Computed values

Au2Hf2O5 in C2/m | PET-MAD, harmonic, on a structure that the potential relaxed and DFT didn't | lowest optical phonon at Γ (negative if imaginary) by a learned potential: 4 cm⁻¹ | highest phonon at Γ without the LO shift by a learned potential: 800 cm⁻¹ | lowest phonon among the waves that double the cell (negative if imaginary) by a learned potential: -7 cm⁻¹ | most imaginary phonon (negative, or 0 if there is none) by a learned potential: -9 cm⁻¹ | top of the phonon spectrum by a learned potential: 801 cm⁻¹
TiScMnO5 in Pnma | PET-OMat, harmonic, on a structure that the potential relaxed and DFT didn't | lowest optical phonon at Γ (negative if imaginary) by a learned potential: -164 cm⁻¹ | highest phonon at Γ without the LO shift by a learned potential: 722 cm⁻¹ | lowest phonon among the waves that double the cell (negative if imaginary) by a learned potential: -155 cm⁻¹ | most imaginary phonon (negative, or 0 if there is none) by a learned potential: -164 cm⁻¹ | top of the phonon spectrum by a learned potential: 867 cm⁻¹
Lu3Te4 in Cmmm | a learned potential, harmonic, on a structure that the potential relaxed and DFT didn't | lowest optical phonon at Γ (negative if imaginary) by a learned potential: 51 cm⁻¹ | highest phonon at Γ without the LO shift by a learned potential: 164 cm⁻¹ | lowest phonon among the waves that double the cell (negative if imaginary) by a learned potential: 34 cm⁻¹ | most imaginary phonon (negative, or 0 if there is none) by a learned potential: 0 cm⁻¹ | top of the phonon spectrum by a learned potential: 167 cm⁻¹ | mean phonon frequency by a learned potential: 104 cm⁻¹